Calculated properties

Compound	Symmetry	Method	Result
CuC6N2H4SCl	Ima2	r²SCAN+rVV10	electrons per atom (filled shells, Cu 3d) 9.7; band centre from the valence band top (filled shells, Cu 3d) -1.04 eV; electrons per atom (filled shells, C 2p) 2.7; band centre from the valence band top (filled shells, C 2p) -5.94 eV; electrons per atom (filled shells, N 2p) 3.6; band centre from the valence band top (filled shells, N 2p) -6.13 eV
Ba2MnPdO6	R-3m, rhombohedral	r²SCAN+U	electrons per atom (filled shells, Ba 5p) 5.9; band centre from the valence band top (filled shells, Ba 5p) -10.72 eV; electrons per atom (filled shells, Mn 3d) 4.8; band centre from the valence band top (filled shells, Mn 3d) -4.07 eV; electrons per atom (filled shells, Pd 4d) 7.9; band centre from the valence band top (filled shells, Pd 4d) -4.12 eV
AlTi2O4	I-4, tetragonal	r²SCAN+U	electrons per atom (filled shells, Al 3p) 0.7; band centre from the valence band top (filled shells, Al 3p) -7.05 eV; electrons per atom (filled shells, Ti 3d) 2.4; band centre from the valence band top (filled shells, Ti 3d) -2.81 eV; electrons per atom (filled shells, O 2p) 5.1; band centre from the valence band top (filled shells, O 2p) -5.91 eV
C8H6ClF3N2O4	P-1, triclinic	r²SCAN+rVV10	electrons per atom (filled shells, N 2p) 3.6; band centre from the valence band top (filled shells, N 2p) -6.76 eV; electrons per atom (filled shells, Cl 3p) 1.4; band centre from the valence band top (filled shells, Cl 3p) -8.08 eV; electrons per atom (filled shells, F 2p) 5.1; band centre from the valence band top (filled shells, F 2p) -6.29 eV
Zr	Fm-3m, cubic	r2SCAN	electrons per atom (filled shells, Zr 4d) 3.1; band centre from the Fermi level (filled shells, Zr 4d) -1.40 eV
La6Si2Te3S	C2/m, monoclinic	r²SCAN+rVV10	electrons per atom (filled shells, La 5d) 2.0; band centre from the Fermi level (filled shells, La 5d) -2.63 eV; electrons per atom (filled shells, La 4f) 0.2; band centre from the Fermi level (filled shells, La 4f) -1.98 eV; electrons per atom (filled shells, Si 3p) 3.0; band centre from the Fermi level (filled shells, Si 3p) -1.32 eV
FeCm3O6	Cmc21, orthorhombic	r²SCAN+U	electrons per atom (filled shells, Fe 3d) 5.8; band centre from the valence band top (filled shells, Fe 3d) -5.75 eV; electrons per atom (filled shells, Cm 6d) 1.2; band centre from the valence band top (filled shells, Cm 6d) -3.50 eV; electrons per atom (filled shells, Cm 5f) 7.1; band centre from the valence band top (filled shells, Cm 5f) -1.18 eV
ErNiAl	P-62m, hexagonal	r2SCAN	electrons per atom (filled shells, Er 5d) 2.3; band centre from the Fermi level (filled shells, Er 5d) -2.32 eV; electrons per atom (filled shells, Ni 3d) 8.9; band centre from the Fermi level (filled shells, Ni 3d) -1.98 eV; electrons per atom (filled shells, Al 3p) 2.3; band centre from the Fermi level (filled shells, Al 3p) -2.75 eV
KLiLaTe4	P4/nmm, tetragonal	r²SCAN+rVV10	electrons per atom (filled shells, K 3p) 6.0; band centre from the Fermi level (filled shells, K 3p) -13.62 eV; electrons per atom (filled shells, La 5d) 2.0; electrons per atom (filled shells, La 4f) 0.2; band centre from the Fermi level (filled shells, La 4f) -1.69 eV; electrons per atom (filled shells, Te 5s) 1.8
Sr4Mg3Rh2	C2/m, monoclinic	r2SCAN	electrons per atom (filled shells, Rh 4d) 9.1; band centre from the Fermi level (filled shells, Rh 4d) -1.78 eV
BaIn2(P2O7)2	C2/c, monoclinic	r2SCAN	electrons per atom (filled shells, Ba 5p) 6.0; band centre from the valence band top (filled shells, Ba 5p) -10.44 eV; electrons per atom (filled shells, In 5s) 0.5; band centre from the valence band top (filled shells, In 5s) -6.32 eV; electrons per atom (filled shells, In 5p) 0.7; band centre from the valence band top (filled shells, In 5p) -4.66 eV
CrAlP	I4mm, tetragonal	r2SCAN	electrons per atom (filled shells, Cr 3d) 5.6; band centre from the valence band top (filled shells, Cr 3d) -2.21 eV; electrons per atom (filled shells, Al 3p) 2.1; electrons per atom (filled shells, P 3p) 3.4; band centre from the valence band top (filled shells, P 3p) -5.38 eV
ludwigite Ni2MnO2(BO3)	-	r²SCAN+U	electrons per atom (filled shells, O 2p) 5.1; band centre from the valence band top (filled shells, O 2p) -4.20 eV
Cs2ThBr4Cl2	C2/m, monoclinic	r²SCAN+rVV10	electrons per atom (filled shells, Cs 5p) 6.0; band centre from the valence band top (filled shells, Cs 5p) -6.35 eV; electrons per atom (filled shells, Th 6d) 2.1; electrons per atom (filled shells, Th 5f) 0.6; band centre from the valence band top (filled shells, Th 5f) -0.84 eV; electrons per atom (filled shells, Br 4p) 5.5
WMo3Se4S4	P3m1, trigonal	r²SCAN+rVV10	electrons per atom (filled shells, W 5d) 5.0; band centre from the valence band top (filled shells, W 5d) -3.00 eV; electrons per atom (filled shells, Mo 4d) 5.2; band centre from the valence band top (filled shells, Mo 4d) -3.51 eV; electrons per atom (filled shells, Se 4p) 4.2; band centre from the valence band top (filled shells, Se 4p) -3.48 eV
K2LiLuSb2	Ibam, orthorhombic	r²SCAN+rVV10	electrons per atom (filled shells, K 3p) 6.0; band centre from the valence band top (filled shells, K 3p) -14.59 eV; electrons per atom (filled shells, Lu 5d) 2.0; electrons per atom (filled shells, Lu 4f) 14; band centre from the valence band top (filled shells, Lu 4f) -4.85 eV; electrons per atom (filled shells, Sb 5s) 1.6
La4ZnGa2	R-3m	r2SCAN	electrons per atom (filled shells, La 5d) 2.2; band centre from the Fermi level (filled shells, La 5d) -1.45 eV; electrons per atom (filled shells, La 4f) 0.1; band centre from the Fermi level (filled shells, La 4f) -0.89 eV; electrons per atom (filled shells, Zn 3d) 9.9; band centre from the Fermi level (filled shells, Zn 3d) -7.31 eV
Y6GaSe4	Cmcm	r²SCAN+rVV10	electrons per atom (filled shells, Se 4p) 4.6; band centre from the Fermi level (filled shells, Se 4p) -4.99 eV
Pa2O3Br4	C2/m, monoclinic	r²SCAN+rVV10	electrons per atom (filled shells, Br 4p) 5.2; band centre from the valence band top (filled shells, Br 4p) -1.63 eV
EuAu3	Cmcm, orthorhombic	r2SCAN	electrons per atom (filled shells, Eu 5d) 1.7; band centre from the Fermi level (filled shells, Eu 5d) -3.34 eV; electrons per atom (filled shells, Eu 4f) 6.8; band centre from the Fermi level (filled shells, Eu 4f) -0.28 eV; electrons per atom (filled shells, Au 5d) 9.7; band centre from the Fermi level (filled shells, Au 5d) -4.33 eV
La2Mg2In3	Cmcm, orthorhombic	r2SCAN	electrons per atom (filled shells, La 5d) 2.1; band centre from the Fermi level (filled shells, La 5d) -1.48 eV; electrons per atom (filled shells, La 4f) 0.1; band centre from the Fermi level (filled shells, La 4f) -0.98 eV; electrons per atom (filled shells, In 5s) 1.2; band centre from the Fermi level (filled shells, In 5s) -5.58 eV
NaCa3Mg3FeSi8O24	P2, monoclinic	r²SCAN+U	electrons per atom (filled shells, Fe 3d) 5.6; band centre from the valence band top (filled shells, Fe 3d) -5.51 eV; electrons per atom (filled shells, Si 3p) 0.9; band centre from the valence band top (filled shells, Si 3p) -4.47 eV; electrons per atom (filled shells, O 2p) 5.2; band centre from the valence band top (filled shells, O 2p) -2.64 eV
BaSbF7	P-1, triclinic	r2SCAN	electrons per atom (filled shells, Ba 5p) 5.9; band centre from the valence band top (filled shells, Ba 5p) -9.03 eV; electrons per atom (filled shells, Sb 5s) 0.6; band centre from the valence band top (filled shells, Sb 5s) -8.34 eV; electrons per atom (filled shells, Sb 5p) 0.8; band centre from the valence band top (filled shells, Sb 5p) -5.32 eV
LiTh2(PO4)3	Cc, monoclinic	r2SCAN	electrons per atom (filled shells, O 2p) 4.9; band centre from the valence band top (filled shells, O 2p) -2.62 eV
C16H15NO4S	P-1, triclinic	r²SCAN+rVV10	electrons per atom (filled shells, N 2p) 3.7; band centre from the valence band top (filled shells, N 2p) -6.04 eV; electrons per atom (filled shells, S 3p) 2.8; band centre from the valence band top (filled shells, S 3p) -5.02 eV
Cs3Ag2PuBr9	P-3m1, trigonal	r²SCAN+U	electrons per atom (filled shells, Cs 5p) 6.0; band centre from the Fermi level (filled shells, Cs 5p) -7.64 eV; electrons per atom (filled shells, Ag 4d) 9.8; band centre from the Fermi level (filled shells, Ag 4d) -2.90 eV; electrons per atom (filled shells, Pu 6d) 2.1; electrons per atom (filled shells, Pu 5f) 5.1
Y4CoSn8	Pmm2, orthorhombic	r2SCAN	electrons per atom (filled shells, Sn 5p) 2.7; band centre from the Fermi level (filled shells, Sn 5p) -2.72 eV
Ba2MgPt4Sb3	P-4m2, tetragonal	r2SCAN	electrons per atom (filled shells, Ba 5p) 6.0; band centre from the Fermi level (filled shells, Ba 5p) -13.51 eV; electrons per atom (filled shells, Pt 5d) 9.3; band centre from the Fermi level (filled shells, Pt 5d) -3.31 eV; electrons per atom (filled shells, Sb 5s) 1.7; band centre from the Fermi level (filled shells, Sb 5s) -9.97 eV
La5Ag2Au5	C2/m, monoclinic	r2SCAN	electrons per atom (filled shells, Au 5d) 9.6; band centre from the Fermi level (filled shells, Au 5d) -4.88 eV
CePtAl4Ge2	R-3m	r2SCAN	electrons per atom (filled shells, Ce 5d) 2.0; band centre from the Fermi level (filled shells, Ce 5d) -2.77 eV; electrons per atom (filled shells, Ce 4f) 1.2; band centre from the Fermi level (filled shells, Ce 4f) -0.25 eV; electrons per atom (filled shells, Pt 5d) 9.0; band centre from the Fermi level (filled shells, Pt 5d) -4.71 eV
HfCrP	Pnma, orthorhombic	r2SCAN	electrons per atom (filled shells, Hf 5d) 3.3; band centre from the Fermi level (filled shells, Hf 5d) -3.08 eV; electrons per atom (filled shells, Cr 3d) 5.2; band centre from the Fermi level (filled shells, Cr 3d) -2.37 eV; electrons per atom (filled shells, P 3p) 3.7; band centre from the Fermi level (filled shells, P 3p) -5.09 eV
La4YMg3	P4/mmm, tetragonal	r2SCAN	electrons per atom (filled shells, La 5d) 2.7; band centre from the Fermi level (filled shells, La 5d) -1.05 eV; electrons per atom (filled shells, La 4f) 0.1; band centre from the Fermi level (filled shells, La 4f) -0.61 eV; electrons per atom (filled shells, Y 4d) 1.8; band centre from the Fermi level (filled shells, Y 4d) -0.80 eV